Compound; Method; Remark; Result
AgZn with 2/10 substitution of Ag atoms by Cu and 2/10 substitution of Zn atoms by Bi; r²SCAN; it fails the test of stability; "reaction volume change ΔV/V0 (elements → compound) -2.62 %; ΔfH 0.0467 eV/atom; energy relative to competing phases 0.0940 eV/atom"
AuSb2; r²SCAN; -; "reaction volume change ΔV/V0 (elements → compound) -5.36 %; ΔfH -17.31 kJ/mol; energy relative to competing phases -17.4 kJ/mol; elastic modulus 79.9 GPa; B 81 GPa; shear modulus 30 GPa"
Cu6Sn5 with 2/12 substitution of Cu atoms by Pt and 1/10 substitution of Sn atoms by Ga; r²SCAN; -; "reaction volume change ΔV/V0 (elements → compound) -5.82 %; ΔfH -0.165 eV/atom; energy relative to competing phases 0.019 eV/atom"
Cu9Al4 with 4 of 36 Cu atoms replaced by Ni; r²SCAN; -; "reaction volume change ΔV/V0 (elements → compound) -4.32 %; ΔfH -0.276 eV/atom; energy relative to competing phases 0.0082 eV/atom"
PtPb2 phase; r²SCAN; -; "reaction volume change ΔV/V0 (elements → compound) -7.93 %; ΔfH -49.5 kJ/mol; energy relative to competing phases 16.5 kJ/mol; elastic modulus 45.9 GPa; B 83 GPa; shear modulus 16 GPa"
Pd5In3 with Sb on 1 of 12 In sites; r²SCAN; -; "reaction volume change ΔV/V0 (elements → compound) -13.08 %; ΔfH -0.5697 eV/atom; energy relative to competing phases 0.0073 eV/atom"
NiSn with 1/10 substitution of Ni atoms by Zn and 2/10 substitution of Sn atoms by Al; r²SCAN; it fails the test of stability; "reaction volume change ΔV/V0 (elements → compound) -7.47 %; ΔfH -0.240 eV/atom; energy relative to competing phases 0.095 eV/atom"
Au3In with 2/18 substitution of Au atoms by Ni and 1/6 substitution of In atoms by Pb; r²SCAN; it fails the test of stability; "reaction volume change ΔV/V0 (elements → compound) -3.13 %; ΔfH -0.0928 eV/atom; energy relative to competing phases 0.0334 eV/atom"